Calculated properties

Calculations on MnS2Se4V2 (R3m) with r²SCAN+rVV10 yield a modulus of rigidity of 23.1 GPa, an E of 58.2 GPa, a Poisson ratio of 0.26, a ρ of 5.01 g/cm3, a hydrostatic bulk modulus of 34.0 GPa and a universal anisotropy index (5G_V/G_R + K_V/K_R − 6) of 4.1. With r²SCAN+U+rVV10, we obtain for Ba4Fe6O12Te (I-43m) a modulus of rigidity of 22 GPa and an E of 60 GPa. With r2SCAN, we obtain for Ge4Ru3Sb3 (Im-3m) a modulus of rigidity of 101 GPa and an E of 244 GPa. Calculations on C16H12N2O6Zn (P-1) with r²SCAN+rVV10 yield a modulus of rigidity of 5.3 GPa, an E of 14.5 GPa, a Poisson ratio of 0.39, a ρ of 1.74 g/cm3, a hydrostatic bulk modulus of 19.5 GPa and a universal anisotropy index (5G_V/G_R + K_V/K_R − 6) of 3.6. Calculations on half-Heusler IrMnSb (F-43m) with r2SCAN yield a modulus of rigidity of 45.0 GPa, an E of 122 GPa, a Poisson ratio of 0.35, a ρ of 10.7 g/cm3, a hydrostatic bulk modulus of 138 GPa and a universal anisotropy index (5G_V/G_R + K_V/K_R − 6) of 0.07. Calculations on gallium β-alumina (Al11GaO17) with r2SCAN yield a modulus of rigidity of 80 GPa and an E of 208 GPa. With r2SCAN, we obtain for Mg6Bi2N (Fm-3m) a modulus of rigidity of 5.7 GPa, an E of 16.4 GPa, a Poisson ratio of 0.45, a ρ of 5.21 g/cm3, a hydrostatic bulk modulus of 52.6 GPa and a universal anisotropy index (5G_V/G_R + K_V/K_R − 6) of 0.00. Calculations on NiPdTi4 (P4/mmm) with r2SCAN yield a modulus of rigidity of 61.9 GPa, an E of 164 GPa, a Poisson ratio of 0.32, a ρ of 6.50 g/cm3, a hydrostatic bulk modulus of 151 GPa and a universal anisotropy index (5G_V/G_R + K_V/K_R − 6) of 0.87. Calculations on Au3GaMg4 (P4/mmm) with r2SCAN yield a modulus of rigidity of 28.1 GPa, an E of 75.4 GPa, a Poisson ratio of 0.34, a ρ of 8.86 g/cm3, a hydrostatic bulk modulus of 78.4 GPa and a universal anisotropy index (5G_V/G_R + K_V/K_R − 6) of 3.3. Calculations on CuMnPt2 (I4/mmm) with r2SCAN yield a modulus of rigidity of 78.7 GPa, an E of 208 GPa, a Poisson ratio of 0.32, a ρ of 15 g/cm3, a hydrostatic bulk modulus of 193 GPa and a universal anisotropy index (5G_V/G_R + K_V/K_R − 6) of 0.72. Calculations on MgRhTi (P4/nmm) with r2SCAN yield a modulus of rigidity of 68.2 GPa, an E of 167 GPa, a Poisson ratio of 0.22, a ρ of 5.97 g/cm3, a hydrostatic bulk modulus of 95.2 GPa and a universal anisotropy index (5G_V/G_R + K_V/K_R − 6) of 0.36. Calculations on thorium ditelluride (ThTe2) (P-3m1) with r²SCAN+rVV10 yield a modulus of rigidity of 12 GPa and an E of 30 GPa. Calculations on RbHTeO3 (P-1) with r2SCAN yield a modulus of rigidity of 7 GPa and an E of 18 GPa. Calculations on GaPdSc (P-62m) with r2SCAN yield a modulus of rigidity of 38.0 GPa, an E of 103 GPa, a Poisson ratio of 0.35, a ρ of 7.13 g/cm3, a hydrostatic bulk modulus of 114 GPa and a universal anisotropy index (5G_V/G_R + K_V/K_R − 6) of 1.1. Calculations on Ba2Mg2GeSi (P4mm) with r2SCAN yield a modulus of rigidity of 25.2 GPa, an E of 61.3 GPa, a Poisson ratio of 0.21, a ρ of 4.11 g/cm3, a hydrostatic bulk modulus of 35.5 GPa and a universal anisotropy index (5G_V/G_R + K_V/K_R − 6) of 0.55. Calculations on AuO4Pd2 (I41/a) with r2SCAN yield a modulus of rigidity of 57.6 GPa, an E of 153 GPa, a Poisson ratio of 0.33, a ρ of 9.30 g/cm3, a hydrostatic bulk modulus of 150 GPa and a universal anisotropy index (5G_V/G_R + K_V/K_R − 6) of 0.29. Calculations on RhAsTe (P213) with r2SCAN yield a modulus of rigidity of 84 GPa and an E of 208 GPa. With r2SCAN, we obtain for OTi3Zn (Pm-3m) a modulus of rigidity of 55 GPa and an E of 147 GPa. Calculations on Po2Te3 (P3m1) with r²SCAN+rVV10 yield a modulus of rigidity of 16 GPa and an E of 39 GPa. With r2SCAN, we obtain for PtSnTa6 (Pm-3) a modulus of rigidity of 81.5 GPa, an E of 217 GPa, a Poisson ratio of 0.33, a ρ of 16.3 g/cm3, a hydrostatic bulk modulus of 212 GPa and a universal anisotropy index (5G_V/G_R + K_V/K_R − 6) of 0.69. With r²SCAN+rVV10, we obtain for C8H20N14Ni (P-1) a modulus of rigidity of 10.1 GPa, an E of 26.2 GPa, a Poisson ratio of 0.30, a ρ of 1.80 g/cm3, a hydrostatic bulk modulus of 18.0 GPa and a universal anisotropy index (5G_V/G_R + K_V/K_R − 6) of 4.1. Calculations on CaAuSb (P63/mmc) with r²SCAN+rVV10 yield a modulus of rigidity of 29.5 GPa and an E of 76 GPa. With r²SCAN+rVV10, we obtain for thallium lead iodide (TlPbI3) (Cmcm) a modulus of rigidity of 6.8 GPa, an E of 18.6 GPa, a Poisson ratio of 0.36, a ρ of 6.48 g/cm3, a hydrostatic bulk modulus of 21.7 GPa and a universal anisotropy index (5G_V/G_R + K_V/K_R − 6) of 2.7. Experiment gives TlPbI3 (Cmcm) a density of 6.6 g/cm³ (measured density). Calculations on BeS4Zn3 (Pmn21) with r2SCAN yield a modulus of rigidity of 42 GPa and an E of 107 GPa.